DFT results

Task: estimate the DFT (r2SCAN) result for LaIrCuZn [R3m].
Answer: ε1 at 633 nm -6.0 and imaginary part of the dielectric function at 633 nm 23

Task: estimate the DFT (r2SCAN) result for MgZrGa [I4/mmm].
Answer: volume 19.5 Å³ per atom

Q: What does DFT (r2SCAN) give for TaNbMn [Imma] (at the lattice parameters of TaVMn)?
A: The average DOS within approximately ±0.2 eV of the Fermi level is 0.911 states/eV per atom.

Task: estimate the DFT (r2SCAN) result for half-Heusler ScPdBi.
Answer: pressure coefficient of the band gap dE_g/dP 2.7 meV/GPa, computed dE_g/d ln V -0.26 eV, computed volume deformation potential of the minimum direct band gap -6.81 eV and bulk modulus B 96.5 GPa

Q: What does r²SCAN+rVV10 give for (NH₄)₂PaF₇ [P2₁/c]?
A: The hole effective mass along b is 4.6 m₀ and the hole effective mass mh* at 6° from [100] is 8.1 m₀.

Task: estimate the DFT (r2SCAN) result for Hf₂Ru₅GeB₂ [P4/mbm].
Answer: ωp 3.39 eV, root-mean-square Fermi velocity 4.16 ×10⁵ m/s, electrical resistivity times electron MFP 20.0 ×10⁻¹⁶ Ω m², minimum plasma frequency 2.21 eV, maximum plasma frequency 4.98 eV and ρλ along the most favorable axis 10.5 ×10⁻¹⁶ Ω m²

Task: estimate the DFT (r2SCAN) result for Eu₂Au₆Al₃ [R3̄c].
Answer: ωp 3.02 eV, root-mean-square Fermi velocity 3.61 ×10⁵ m/s, electrical resistivity times electron MFP 22.9 ×10⁻¹⁶ Ω m², minimum plasma frequency 2.74 eV, maximum plasma frequency 3.15 eV and ρλ along the most favorable axis 21.0 ×10⁻¹⁶ Ω m²

Q: What does DFT (r2SCAN) give for NbNi₃ deposited on Si(111)?
A: The specific interfacial energy is -0.15 J/m².

Task: estimate the DFT (r2SCAN) result for SmHP₄O₁₂ [P1̄] (remark: 4f levels left out).
Answer: ΔE_hull 0.0 meV atom⁻¹ and theoretical density 3.35 g cm⁻³

Task: estimate the DFT (r2SCAN) result for PuTcB₂ [Pnma] (remark: metallic, and in good metals electrons carry most of the heat).
Answer: B/G 1.83, longitudinal wave velocity 5.23 km/s, vt 2.94 km/s, Debye velocity 3.27 km/s, Debye temperature 418 K and minimum phonon thermal conductivity 1.1 W/(m·K)

Q: What does DFT (r2SCAN) give for La₂Ni₃Ga₄Al [P4̄m2]?
A: The minimum Ni–Ga interatomic distance is 2.44 Å, the minimum Ga–Al interatomic distance is 2.55 Å and the minimum La–Ni interatomic distance is 3.19 Å.

Task: estimate the v2-sregTM result for In₂Ga₂P₃Sb [R3m].
Answer: average DOS within approximately ±0.2 eV of the Fermi level 0.025 states/eV per atom